DFT results

rhombohedral Cr2(SO4)3 (R-3), evaluated at temperature T = 600 K by r2SCAN+U -> heat capacity at constant volume (Cv) 2.81 MJ/(m³ K)